r²SCAN+rVV10 run on BiSbSeBr [R-3m] finished: electron effective mass m_n* (density of states) = 0.26 m₀, N_c at room temperature = 3.3e+18 per cm³, E_CB2 − E_CB1 = 0.36 eV, effective hole mass = 1.5 m₀, effective hole mass for density of states calculations = 5.2 m₀, effective density of states in the valence band at room temperature = 3e+20 per cm³
r2SCAN run on LaPtCu₄ [#187] finished: zz component of the La electric-field-gradient tensor in its principal axis system = 15.1 ×10²¹ V/m², EFG asymmetry parameter η at the La site = 0.00, La quadrupolar coupling magnitude = 75.4 MHz, highest La NQR frequency = 16.2 MHz
Boltzmann equation in r²SCAN+U run on Sr3ScCrO6 [R-3c] finished: coherence fraction κ_C/κ_L at room temperature (r2SCAN+U, BTE) = 11.23 %, average phonon linewidth-to-frequency ratio at room temperature from the Boltzmann transport equation with r2SCAN+U = 1.48 %
r²SCAN+rVV10 run on InBr3 [C2/m] finished: hull distance = 0.0 meV/atom, cohesive energy of the solid = 2.78 eV/atom, density = 4.76 g/cm³ [experiment: cohesive energy = 2.59 eV per atom (heats of formation), density = 4.74 g/cm³ (298 K)]
r2SCAN run on Y₂Th₂Cr₈Al₅GeC₆ [#38] (remark: the magnetic order is undecided) finished: net magnetization = 0.02 μ_B/atom
r²SCAN + spin-orbit coupling run on C₄H₁₄Cl₄HgN₂ [#14] finished: spin-orbit-induced spin splitting in the valence band = 0.00 meV, valence-band spin-splitting coefficient α = 0.00 eV Å, spin splitting of the conduction band = 0.00 meV, spin-splitting coefficient α for conduction electrons = 0.00 eV Å
r²SCAN + spin-orbit coupling run on TaRhSi [Pnma] (remark: The undoped crystal's own electrons and holes change the coefficient by 10 μV/K or more up to 10²¹ per cm³ at 300 K, up to 10²¹ at 600 K and up to 10²¹ at 900 K, and the second set's often at heavier doping and lower temperature too. Those values hang on the overlap, and on giving electrons and holes the same relaxation time. HSE06 gives these bands no gap) finished: intrinsic a-axis thermopower at room temperature = 19 μV K⁻¹, intrinsic a-axis thermopower at 600 K = 18 μV K⁻¹, intrinsic a-axis thermopower at 900 K = 10 μV K⁻¹, intrinsic Seebeck coefficient along the b axis at room temperature = 9 μV K⁻¹, intrinsic Seebeck coefficient along the b axis at 600 K = 4 μV K⁻¹, intrinsic Seebeck coefficient along the b axis at 900 K = -1 μV K⁻¹
SevenNet-l3i5 (machine-learned potential) run on Ca₃GaO [#221] finished: atomic volume = 22.0 Å3/atom
HSE06 run on Ra₄S₃O [#12] finished: m_e* = 0.26 m₀
r2SCAN run on Po₂Te [#164] finished: theoretical minimum direct band gap = 0.18 eV
r2SCAN run on Cs₂NaErF₆ double perovskite finished: percentage of the positive CTE contribution offset by negative-Grüneisen modes at room temperature (r2SCAN) = 0.00 %, r2SCAN thermal pressure coefficient in the high-temperature limit = 3.52 MPa/K
r2SCAN run on Ta₃W₃B₄ [#38] finished: R(450 nm) = 51 %, R(550 nm) = 52 %, R(633 nm) = 55 %, R(650 nm) = 56 %
r²SCAN + spin-orbit coupling run on Na2UO4 [Pbam], electrons (remark: The electrons are so heavy that they may hop rather than move in bands, which the calculation assumes) finished: peak τ-scaled power factor σS²/τ at room temperature = 11 ×10¹⁰ W/(m K² s), peak τ-scaled power factor σS²/τ at 600 K = 11 ×10¹⁰ W/(m K² s), peak τ-scaled power factor σS²/τ at 900 K = 9.1 ×10¹⁰ W/(m K² s)
r²SCAN+rVV10 run on Pt₃GeBi₅ [#157] finished: theoretical E_gap = 0.00 eV
r²SCANh run on Cs₂BiCu₃S₄ [#12] finished: theoretical E_gap = 1.72 eV
r2SCAN run on YbBi2O4I [P4/mmm], at 600 K finished: phonon frequency below which 50% of the heat is carried = 65 cm-1, phonon frequency below which 90% of the heat is carried = 308 cm-1
r2SCAN run on HgCr₂Se₃S [#44] finished: maximum local moment m_max = 2.88 Bohr magnetons, volume magnetization μ_0M = 0.46 T, ferromagnetic stabilization energy relative to the lowest competing magnetic order = 11 meV per magnetic atom
r2SCAN run on Sc3CuSi3 [C2/m] finished: bulk elastic modulus = 112 GPa
r²SCAN + spin-orbit coupling run on NaBa4CuO4(CO3)2 [I-42m] finished: Seebeck coefficient at zero doping and T = 900 K = -276 μV K⁻¹
r2SCAN run on ZrTi₂Cu [#123] finished: real part of the relative permittivity at 633 nm = -3.6, imaginary part of the dielectric function at 633 nm = 21
r²SCAN+DMFT at 600 K with a fixed double counting run on HgVTe2 [P63/mmc], double counting: fixed, bands: r2scan, kelvin: 600 finished: magnetic-ion share of the DMFT DOS at the gap edge where that share is smaller (0 if gapless or if a wide band sets the gap) = 0.00 %
r²SCAN+rVV10 run on Pd5AlI2 [I4/mmm] finished: D(E_F) with spin-orbit interaction = 0.33 per eV per atom
r²SCAN+U+rVV10 run on Cs₂MnCl₅ [#107] finished: Curie transition temperature = 26 K, molecular-field ordering temperature = 34 K, Curie–Weiss temperature = 34 K, width of the magnon spectrum = 8.7 meV, spin-wave stiffness = 35 meV Å², exchange stiffness parameter = 0.22 pJ/m
r²SCAN+DMFT at 600 K with a fixed double counting run on MnCo [#221] finished: magnetic-ion share of the DMFT DOS at the gap edge where that share is smaller (0 if gapless or if a wide band sets the gap) = 0.00 %
r2SCAN run on FeRuSi₂ [#123] finished: Fe 3d projected DOS at the Fermi level (states/eV per Fe atom) = 0.32, Ru 4d projected DOS at the Fermi level (states/eV per Ru atom) = 0.12, Si 3p projected DOS at the Fermi level (states/eV per Si atom) = 0.054
r2SCAN run on Pd2GeSb [Pmc21] finished: g(E_F) = 0.41 per eV per atom
r2SCAN run on Li₅Cu₄P₆ [#71] finished: mean atoms-in-molecules (AIM) charge on Li = 0.88 e, mean atoms-in-molecules (AIM) charge on Cu = 0.15 e, mean atoms-in-molecules (AIM) charge on P = -0.83 e
r2SCAN run on β′-CuZn finished: R(450 nm) = 37 %, R(550 nm) = 92 %, R(633 nm) = 96 %, R(650 nm) = 96 %
r2SCAN run on hexagonal diiron phosphide finished: average Fe vibrational frequency ω_av = 218 cm-1, average P vibrational frequency ω_av = 325 cm-1
r²SCAN+U run on Ba4CoNbO8 [Cmmm] finished: bulk elastic modulus = 101 GPa
r²SCAN+rVV10 run on C₆H₁₅ClN₄O₂ [#1] finished: electron effective mass m_n* (density of states) = 9.9 m₀, N_c at room temperature = 7.8e+20 per cm³, E_CB2 − E_CB1 = 0.11 eV, effective hole mass = 11 m₀, effective hole mass for density of states calculations = 11 m₀, effective density of states in the valence band at room temperature = 9.1e+20 per cm³
HSE06 run on Sc₂TiN₃ [#71] finished: E_f = -2.00 eV/atom